[PET-OMat-S (machine-learned potential)] Pd4S (P-421c): volume of the conventional unit cell = 151.8 Å³, number of formula units Z = 2